HfH2S2 (space group C2/m, monoclinic), with the lattice vectors of HfH2Se2; DFT-r2SCAN (remark: doubtful); directional harmonic mean hole mass ⟨1/m_h*⟩⁻¹: 0.429 mₑ
wurtzite CdTe, sheared by +3% between the [0001] and [11-20] axes; GLLB-SC; directional harmonic mean hole mass ⟨1/m_h*⟩⁻¹: 0.226 mₑ; vs observed: unstrained CdTe (zincblende, F-43m): hole mass 0.63 m_e (300 K)
Ga5P2As2Sb (space group Imm2); DFT-PBEsol; directional harmonic mean hole mass ⟨1/m_h*⟩⁻¹: 0.102 mₑ; G_VRH: 42.98 GPa; Young's modulus E in the Hill approximation: 107.3 GPa; Poisson's ratio ν_H in the Hill approximation: 0.248; theoretical Vickers hardness (H_v, empirical model): 6.490 GPa
thortveitite-type Mg2As2O7, uniaxial strain ∥ [010]: -1%; DFT-PBEsol; directional harmonic mean hole mass ⟨1/m_h*⟩⁻¹: 1.298 mₑ; median optical transition energy E_med: 9.787 eV; energy difference ΔE with respect to the unstrained lattice: 0.420 meV atom⁻¹; uniaxial normal stress (compression negative): -0.981 GPa
MgBiS2I (space group C2/m, monoclinic); DFT-PBEsol; directional harmonic mean hole mass ⟨1/m_h*⟩⁻¹: 0.683 mₑ; G_VRH: 24.88 GPa; Young's modulus E in the Hill approximation: 62.47 GPa; highest zone-center phonon frequency of the computed cell: 306.9 cm⁻¹; Poisson's ratio ν_H in the Hill approximation: 0.256; longitudinal sound velocity v_l (polycrystalline): 3.661 km s⁻¹
Al3P2As (space group P3m1, trigonal); DFT-PBEsol; directional harmonic mean hole mass ⟨1/m_h*⟩⁻¹: 0.311 mₑ; G_VRH: 43.59 GPa; Young's modulus E in the Hill approximation: 111.0 GPa; C11: 148.6 GPa; C12: 53.00 GPa
Hg2AsI2 (space group P-1, triclinic); r²SCAN+D3(BJ); directional harmonic mean hole mass ⟨1/m_h*⟩⁻¹: 0.829 mₑ
TiSeHI (space group R3m, rhombohedral); DFT-r2SCAN; directional harmonic mean hole mass ⟨1/m_h*⟩⁻¹: 1.071 mₑ